Computed values

Within HSE06 + SOC, AgBiSCl₂ in Cmcm, orthorhombic is found to have an undoped electrical conductivity over relaxation time at 900 K of 0.00058 ×10¹⁸ per Ω m s. Within r2SCAN + SOC, Bi₂InS₄F in C2/m, monoclinic is found to have a largest principal value of the undoped σ/τ tensor at 900 K of 0.00037 ×10¹⁸ per Ω m s, a σ/τ (no doping, second principal direction, T = 900 K) of 0.00026 ×10¹⁸ per Ω m s and a smallest eigenvalue of the σ/τ tensor at zero doping and 900 K of 0.00012 ×10¹⁸ per Ω m s. Within r2SCAN + SOC, Mo₃Te₂Se₂S₂ in P3m1, trigonal (remark: The undoped crystal's own electrons and holes change the coefficient by 10 μV/K or more up to 10²⁰ per cm³ at 300 K, up to 10²¹ at 600 K and up to 10²¹ at 900 K, and the second set's often at heavier doping and lower temperature too. Those values hang on the overlap, and on giving electrons and holes the same relaxation time. r2SCAN can close a real gap. HSE06 gives these bands no gap) is found to have an undoped electrical conductivity over relaxation time at room temperature of 7.2 ×10¹⁸ per Ω m s, an undoped electrical conductivity over relaxation time at 600 K of 9.9 ×10¹⁸ per Ω m s and an undoped electrical conductivity over relaxation time at 900 K of 12 ×10¹⁸ per Ω m s. Within HSE06 + SOC, Ag₂CdSnSe₄ in I-42m, tetragonal is found to have a relaxation-time-normalized electrical conductivity of the undoped crystal parallel to the a axis at 600 K of 0.0054 ×10¹⁸ per Ω m s, a relaxation-time-normalized electrical conductivity of the undoped crystal parallel to the a axis at 900 K of 0.090 ×10¹⁸ per Ω m s, an undoped electrical conductivity over relaxation time along the c axis at 600 K of 0.0049 ×10¹⁸ per Ω m s and an undoped electrical conductivity over relaxation time along the c axis at 900 K of 0.083 ×10¹⁸ per Ω m s. TiNiGe in Pnma, orthorhombic was studied in r2SCAN + SOC (remark: The undoped crystal's own electrons and holes change the coefficient by 10 μV/K or more up to 10²¹ per cm³ at 300 K, up to 10²¹ at 600 K and up to 10²¹ at 900 K, and the second set's often at heavier doping and lower temperature too. Those values, of which some even have their sign reversed, hang on the overlap, and on giving electrons and holes the same relaxation time. HSE06 gives these bands no gap), where its undoped electrical conductivity over relaxation time along the c axis at room temperature equals 16 ×10¹⁸ per Ω m s, its undoped electrical conductivity over relaxation time along the c axis at 600 K equals 22 ×10¹⁸ per Ω m s and its undoped electrical conductivity over relaxation time along the c axis at 900 K equals 30 ×10¹⁸ per Ω m s. MgBe₂As₂ in P-3m1, trigonal was studied in r2SCAN + SOC (remark: The undoped crystal's own electrons and holes change the coefficient by 10 μV/K or more up to 10¹⁸ per cm³ at 900 K, and the second set's often at heavier doping and lower temperature too. Those values hang on the gap, and on giving electrons and holes the same relaxation time. r2SCAN usually makes a gap too narrow. HSE06 gives these bands a gap of 0.84 eV), where its undoped electrical conductivity over relaxation time at 600 K equals 0.0026 ×10¹⁸ per Ω m s and its undoped electrical conductivity over relaxation time at 900 K equals 0.058 ×10¹⁸ per Ω m s. Within HSE06 + SOC, BiTeSe in C2/m, monoclinic is found to have a smallest eigenvalue of the σ/τ tensor at zero doping and 300 K of 0.0010 ×10¹⁸ per Ω m s, a smallest eigenvalue of the σ/τ tensor at zero doping and 600 K of 0.099 ×10¹⁸ per Ω m s and a smallest eigenvalue of the σ/τ tensor at zero doping and 900 K of 0.61 ×10¹⁸ per Ω m s. Within HSE06 + SOC, BaAgSb in P6₃/mmc, hexagonal is found to have an undoped electrical conductivity over relaxation time at room temperature of 0.0030 ×10¹⁸ per Ω m s, an undoped electrical conductivity over relaxation time at 600 K of 0.19 ×10¹⁸ per Ω m s and an undoped electrical conductivity over relaxation time at 900 K of 0.97 ×10¹⁸ per Ω m s. Within r2SCAN + SOC, ordered Cd₀.₅Zn₀.₅Te₀.₅Se₀.₅ in R3m, rhombohedral is found to have a relaxation-time-normalized electrical conductivity of the undoped crystal parallel to the a axis at 600 K of 0.00018 ×10¹⁸ per Ω m s, a relaxation-time-normalized electrical conductivity of the undoped crystal parallel to the a axis at 900 K of 0.0083 ×10¹⁸ per Ω m s, an undoped electrical conductivity over relaxation time along the c axis at 600 K of 0.00016 ×10¹⁸ per Ω m s and an undoped electrical conductivity over relaxation time along the c axis at 900 K of 0.0079 ×10¹⁸ per Ω m s. SrCuScSeS₂ in Cmcm, orthorhombic was studied in HSE06 + SOC, where its relaxation-time-normalized electrical conductivity of the undoped crystal parallel to the a axis at 900 K equals 0.00029 ×10¹⁸ per Ω m s, its intrinsic b-axis conductivity normalised by the relaxation time τ at 900 K equals 5.9e-05 ×10¹⁸ per Ω m s and its undoped electrical conductivity over relaxation time along the c axis at 900 K equals 0.00014 ×10¹⁸ per Ω m s. Within HSE06 + SOC, Sb₂AsSe₂ in C2/m, monoclinic is found to have a smallest eigenvalue of the σ/τ tensor at zero doping and 300 K of 0.0021 ×10¹⁸ per Ω m s, a smallest eigenvalue of the σ/τ tensor at zero doping and 600 K of 0.095 ×10¹⁸ per Ω m s and a smallest eigenvalue of the σ/τ tensor at zero doping and 900 K of 0.50 ×10¹⁸ per Ω m s. 1T-HfSe2 in P-3m1 was studied in HSE06 + SOC, where its undoped electrical conductivity over relaxation time at 600 K equals 0.00098 ×10¹⁸ per Ω m s and its undoped electrical conductivity over relaxation time at 900 K equals 0.042 ×10¹⁸ per Ω m s. Within HSE06 + SOC, K2NaGaAs2 in Ibam is found to have an undoped electrical conductivity over relaxation time at 900 K of 0.00026 ×10¹⁸ per Ω m s. BiSbTe₃ in P2₁/m, monoclinic was studied in HSE06 + SOC, where its undoped electrical conductivity over relaxation time at room temperature equals 0.0071 ×10¹⁸ per Ω m s, its undoped electrical conductivity over relaxation time at 600 K equals 0.48 ×10¹⁸ per Ω m s and its undoped electrical conductivity over relaxation time at 900 K equals 2.2 ×10¹⁸ per Ω m s. Within r2SCAN + SOC, wurtzite-stannite Ag₂HgSnS₄ (remark: The undoped crystal's own electrons and holes change the coefficient by 10 μV/K or more up to 10¹⁹ per cm³ at 600 K and up to 10¹⁹ at 900 K, and the second set's often at heavier doping and lower temperature too. Those values, of which some even have their sign reversed, hang on the gap, and on giving electrons and holes the same relaxation time. r2SCAN usually makes a gap too narrow. HSE06 gives these bands a gap of 1.04 eV) is found to have an undoped electrical conductivity over relaxation time at room temperature of 0.00093 ×10¹⁸ per Ω m s, an undoped electrical conductivity over relaxation time at 600 K of 0.099 ×10¹⁸ per Ω m s and an undoped electrical conductivity over relaxation time at 900 K of 0.59 ×10¹⁸ per Ω m s. Within HSE06 + SOC, BaAg₂SiSe₄ in I222, orthorhombic is found to have an undoped electrical conductivity over relaxation time at 600 K of 1.5e-05 ×10¹⁸ per Ω m s and an undoped electrical conductivity over relaxation time at 900 K of 0.0015 ×10¹⁸ per Ω m s. Within r2SCAN + SOC, ordered Hg₀.₂Cd₀.₈S in R3m, rhombohedral (remark: The undoped crystal's own electrons and holes change the coefficient by 10 μV/K or more up to 10¹⁸ per cm³ at 900 K, and the second set's often at heavier doping and lower temperature too. Those values hang on the gap, and on giving electrons and holes the same relaxation time. r2SCAN usually makes a gap too narrow. HSE06 gives these bands a gap of 1.54 eV) is found to have an undoped electrical conductivity over relaxation time at 600 K of 0.00053 ×10¹⁸ per Ω m s and an undoped electrical conductivity over relaxation time at 900 K of 0.019 ×10¹⁸ per Ω m s. Within r2SCAN + SOC, Ba₂TeSe₂ in I4/mmm, tetragonal is found to have a relaxation-time-normalized electrical conductivity of the undoped crystal parallel to the a axis at 900 K of 0.00099 ×10¹⁸ per Ω m s and an undoped electrical conductivity over relaxation time along the c axis at 900 K of 0.0024 ×10¹⁸ per Ω m s. YScN₂ in P4/mmm, tetragonal was studied in r2SCAN + SOC (remark: The undoped crystal's own electrons and holes change the coefficient by 10 μV/K or more up to 10¹⁹ per cm³ at 600 K and up to 10¹⁹ at 900 K, and the second set's often at heavier doping and lower temperature too. Those values, of which some even have their sign reversed, hang on the gap, and on giving electrons and holes the same relaxation time. r2SCAN usually makes a gap too narrow. HSE06 gives these bands a gap of 0.97 eV), where its undoped electrical conductivity over relaxation time at room temperature equals 0.00098 ×10¹⁸ per Ω m s, its undoped electrical conductivity over relaxation time at 600 K equals 0.16 ×10¹⁸ per Ω m s and its undoped electrical conductivity over relaxation time at 900 K equals 1.1 ×10¹⁸ per Ω m s. Within HSE06 + SOC, Y₃In₃TiS₈ in R-3m, rhombohedral is found to have a relaxation-time-normalized electrical conductivity of the undoped crystal parallel to the a axis at room temperature of 0.0026 ×10¹⁸ per Ω m s, a relaxation-time-normalized electrical conductivity of the undoped crystal parallel to the a axis at 600 K of 0.13 ×10¹⁸ per Ω m s, a relaxation-time-normalized electrical conductivity of the undoped crystal parallel to the a axis at 900 K of 0.61 ×10¹⁸ per Ω m s, an undoped electrical conductivity over relaxation time along the c axis at room temperature of 0.0052 ×10¹⁸ per Ω m s, an undoped electrical conductivity over relaxation time along the c axis at 600 K of 0.27 ×10¹⁸ per Ω m s and an undoped electrical conductivity over relaxation time along the c axis at 900 K of 1.3 ×10¹⁸ per Ω m s. Within r2SCAN + SOC, Sr2MgBiSb in Cmc21 (remark: The undoped crystal's own electrons and holes change the coefficient by 10 μV/K or more up to 10¹⁸ per cm³ at 900 K, and the second set's often at heavier doping and lower temperature too. Those values hang on the gap, and on giving electrons and holes the same relaxation time. r2SCAN usually makes a gap too narrow. HSE06 gives these bands a gap of 0.88 eV) is found to have an undoped electrical conductivity over relaxation time at 600 K of 0.0024 ×10¹⁸ per Ω m s and an undoped electrical conductivity over relaxation time at 900 K of 0.054 ×10¹⁸ per Ω m s. AuBS₂ in C2/c, monoclinic was studied in r2SCAN + SOC, where its largest principal value of the undoped σ/τ tensor at 900 K equals 0.0013 ×10¹⁸ per Ω m s, its σ/τ (no doping, second principal direction, T = 900 K) equals 0.00080 ×10¹⁸ per Ω m s and its smallest eigenvalue of the σ/τ tensor at zero doping and 900 K equals 0.00041 ×10¹⁸ per Ω m s. Within HSE06 + SOC, ScTaS4 in P2/m is found to have an undoped electrical conductivity over relaxation time at 600 K of 0.013 ×10¹⁸ per Ω m s and an undoped electrical conductivity over relaxation time at 900 K of 0.24 ×10¹⁸ per Ω m s. Within HSE06 + SOC, Sr2Sn(Se4)(OH)6·6H2O in P-1 is found to have an undoped electrical conductivity over relaxation time at 900 K of 0.0019 ×10¹⁸ per Ω m s. Within HSE06 + SOC, Ba₂Ca₂BiSbS in I4mm, tetragonal is found to have an undoped electrical conductivity over relaxation time at room temperature of 2.9e-05 ×10¹⁸ per Ω m s, an undoped electrical conductivity over relaxation time at 600 K of 0.017 ×10¹⁸ per Ω m s and an undoped electrical conductivity over relaxation time at 900 K of 0.17 ×10¹⁸ per Ω m s. Within r2SCAN + SOC, YVO₂(SeO₃)₂ in Aem2, orthorhombic is found to have an undoped electrical conductivity over relaxation time at 900 K of 0.0013 ×10¹⁸ per Ω m s. Within r2SCAN + SOC, MgP₄ in P2₁/c, monoclinic (remark: The undoped crystal's own electrons and holes change the coefficient by 10 μV/K or more up to 10¹⁹ per cm³ at 900 K, and the second set's often at heavier doping and lower temperature too. Those values hang on the gap, and on giving electrons and holes the same relaxation time. r2SCAN usually makes a gap too narrow. HSE06 gives these bands a gap of 1.20 eV) is found to have a largest principal value of the undoped σ/τ tensor at 600 K of 0.0042 ×10¹⁸ per Ω m s, a largest principal value of the undoped σ/τ tensor at 900 K of 0.11 ×10¹⁸ per Ω m s, a σ/τ (no doping, second principal direction, T = 600 K) of 0.0035 ×10¹⁸ per Ω m s, a σ/τ (no doping, second principal direction, T = 900 K) of 0.080 ×10¹⁸ per Ω m s, a smallest eigenvalue of the σ/τ tensor at zero doping and 600 K of 0.0021 ×10¹⁸ per Ω m s and a smallest eigenvalue of the σ/τ tensor at zero doping and 900 K of 0.054 ×10¹⁸ per Ω m s. Within r2SCAN + SOC, Cu3TaTeSe2S in Cm is found to have an undoped electrical conductivity over relaxation time at 900 K of 0.00063 ×10¹⁸ per Ω m s. half-Heusler TbNiSb in F-43m was studied in HSE06, where its undoped electrical conductivity over relaxation time at room temperature equals 0.00067 ×10¹⁸ per Ω m s, its undoped electrical conductivity over relaxation time at 600 K equals 0.16 ×10¹⁸ per Ω m s and its undoped electrical conductivity over relaxation time at 900 K equals 1.2 ×10¹⁸ per Ω m s. Within r2SCAN + SOC, SrAg2SiSe4 in I222 (remark: The undoped crystal's own electrons and holes change the coefficient by 10 μV/K or more up to 10¹⁸ per cm³ at 900 K, and the second set's often at heavier doping and lower temperature too. Those values hang on the gap, and on giving electrons and holes the same relaxation time. r2SCAN usually makes a gap too narrow. HSE06 gives these bands a gap of 0.97 eV) is found to have an undoped electrical conductivity over relaxation time along the c axis at room temperature of 1.4e-05 ×10¹⁸ per Ω m s, an undoped electrical conductivity over relaxation time along the c axis at 600 K of 0.0072 ×10¹⁸ per Ω m s and an undoped electrical conductivity over relaxation time along the c axis at 900 K of 0.073 ×10¹⁸ per Ω m s. ScAlCO in R-3m was studied in HSE06 + SOC, where its undoped electrical conductivity over relaxation time at 600 K equals 0.00016 ×10¹⁸ per Ω m s and its undoped electrical conductivity over relaxation time at 900 K equals 0.012 ×10¹⁸ per Ω m s. ordered Cd₀.₇₅Zn₀.₂₅Te in I-42m, tetragonal was studied in r2SCAN + SOC, where its relaxation-time-normalized electrical conductivity of the undoped crystal parallel to the a axis at 600 K equals 9.8e-05 ×10¹⁸ per Ω m s, its relaxation-time-normalized electrical conductivity of the undoped crystal parallel to the a axis at 900 K equals 0.0058 ×10¹⁸ per Ω m s, its undoped electrical conductivity over relaxation time along the c axis at 600 K equals 9.7e-05 ×10¹⁸ per Ω m s and its undoped electrical conductivity over relaxation time along the c axis at 900 K equals 0.0057 ×10¹⁸ per Ω m s.